1. Ca$_2$BN$_2$H in R$\bar{3}$m: GGA-PBEsol cell volume (hexagonal axes, Z = 3) 273.9 Å³, volume per atom 15.22 Å³
2. LiNbB$_4$ in P6/mmm: r²SCAN unit cell volume 55.80 Å³, number of formula units Z 1
3. WPdPt in Cmcm: HSE unit-cell volume (Z = 4) 178.1 Å³, volume per atom 14.84 Å³
4. chromium tetraboride in Pnnm: r²SCAN unit cell volume (10 atoms) 72.90 Å³, volume per atom 7.290 Å³
5. NbRuSi in F-43m: DFT-LDA volume of the unit cell 197.1 Å³, number of atoms in the cell 12, volume per atom 16.43 Å³
6. SnGe2Si in Pca21: r²SCAN unit cell volume (32 atoms) 787.8 Å³
7. Zr$_2$TiSiO$_8$ in Pm: GGA-PBEsol unit cell volume (12 atoms) 143.9 Å³
8. Eu$_2$Zn$_2$As$_3$ in C2/m: r²SCAN volume of the conventional unit cell 637.8 Å³, number of atoms in the cell 28
9. Zn$_4$P$_2$BrCl in I$\bar{4}$: r²SCAN cell volume V 361.5 Å³, number of atoms in the cell 16
10. TiNbB$_2$ in Amm2: r²SCAN unit cell volume 87.92 Å³, number of atoms in the cell 8
11. CaAgAs in P$\bar{6}$m2: WC conventional cell volume 67.88 Å³, number of atoms in the cell 3, volume per atom 22.63 Å³
12. AgGaGeTe$_4$ in I$\bar{4}$: HSE06+D3 conventional cell volume 409.2 Å³, number of atoms in the cell 14
13. Rh6GeB3 in P21/m: r²SCAN cell volume 243.6 Å³, number of atoms in the cell 20
14. Sc$_2$IrPtAl$_4$ in Amm2: r²SCAN cell volume 276.3 Å³, number of formula units Z 2, volume per atom 17.27 Å³
15. sodium yttrium chloride in R$\bar{3}$: GGA-PBE conventional cell volume (hexagonal axes, 30 atoms) 843.0 Å³, volume per atom 28.10 Å³
16. ordered Zr$_{0.5}$Ti$_{1.5}$Ta in P4/mmm: revTPSS unit cell volume (6 atoms) 108.4 Å³
17. LaNbO$_2$F$_4$ in P6$_3$/m: r2SCAN+rVV10 unit cell volume 685.4 Å³, number of atoms in the cell 48
18. V25O32 in P1: r2SCAN+U unit cell volume (57 atoms) 595.6 Å³, volume per atom 10.45 Å³
19. LiTa$_2$O$_5$ in Pnma: r²SCAN volume of the unit cell (32 atoms) 403.7 Å³
20. tetragonal strontium dicarbide in I4/mmm: vdW-DF-cx unit-cell volume 111.5 Å³, number of formula units Z 2
21. CoFe in C2/m: GGA-PBEsol unit cell volume 78.72 Å³, number of formula units Z 4
22. GeSiCSn in C2: SevenNet-0 (machine-learned potential) cell volume 287.2 Å³, number of atoms in the cell 16
23. SnGeCO in P3m1: GGA-PBE unit cell volume 64.02 Å³, number of formula units Z 1
24. CSi$_9$ in I$\bar{4}$m2: MACE-MPA-0 (machine-learned potential) unit-cell volume 362.7 Å³, number of atoms in the cell 20, volume per atom 18.14 Å³